Calculated properties

At the r2SCAN meta-GGA level, monoclinic Na₂Ti₃O₇ in P2₁/m shows a total magnetic moment of 0.00 μB per formula unit.